Computed values

DFT (r2SCAN) predicts that CdTeSe (space group P213, #198) has a unit cell volume of 335.9 Å³, a number of atoms in the cell of 12 and a volume per atom of 27.99 Å³. SevenNet-l3i5 (machine-learned potential) gives V2O (space group P-3m1, #164) (remark: doubtful: it relaxed to a cell whose proportions differ from the given one's by over 8%) a unit cell volume of 38.51 Å³ and a number of formula units Z of 1. PET-OMAD-S (machine-learned potential) gives AuCu (space group Pm-3m, #221) a unit cell volume of 28.30 Å³ and a number of formula units Z of 1. PBE+U predicts that EuPr2S4 (space group I-42d) has a cell volume (Z = 4) of 661.4 Å³. BLYP gives Fe2SiO4 olivine a cell volume V (Z = 4) of 319.8 Å³ and a volume per atom of 11.42 Å³. EAM (force field) gives ε-Fe a unit cell volume (2 atoms) of 23.89 Å³. DFT (r2SCAN) gives hexagonal Mn3Ge a unit cell volume (8 atoms) of 109.3 Å³. DFT (r2SCAN) gives Na3Li4Cu10 (space group P4/mmm, #123) a volume of the conventional unit cell of 295.0 Å³ and a number of atoms in the cell of 17. DFT-PBEsol gives MgCd3Se4 (space group P-43m, #215) a cell volume of 221.5 Å³ and a number of atoms in the cell of 8. PET-OMat-S (machine-learned potential) predicts that ScGa2N3 (space group Immm) has a cell volume of 125.3 Å³ and a number of atoms in the cell of 12. DFT-PBE predicts that TaNbSe5 (space group Cmcm) has a unit-cell volume (28 atoms) of 1123 Å³ and a volume per atom of 40.10 Å³. PBE+D3(BJ) gives ZrSnSe4 (space group C2/m, #12) a unit cell volume of 302.4 Å³ and a number of formula units Z of 2. DFT-PBEsol gives PdAu6Al (space group P4/mmm) a conventional cell volume (8 atoms) of 130.6 Å³ and a volume per atom of 16.32 Å³. rigid-ion Morse (force field) gives SiO2 (space group C2/m, #12) a volume of the unit cell of 158.8 Å³, a number of formula units Z of 6 and a volume per atom of 8.822 Å³. DFT-PBEsol gives CsSr5N10 (space group P4/mmm, #123) a unit cell volume (16 atoms) of 275.8 Å³ and a volume per atom of 17.24 Å³. DFT (r2SCAN) predicts that Re2Mn3Be (space group Cmcm, #63) has a volume of the unit cell (Z = 4) of 288.0 Å³.